Calculated properties

DFT (r2SCAN) run on Hg2SnSiAs4 (I-4), +2% (001) biaxial strain finished: strain normal to the (001) plane = -2.429 %
DFT (r2SCAN) run on Nb4Mo (I4/m), -0.5% (001) biaxial strain finished: strain normal to the (001) plane = 0.592 %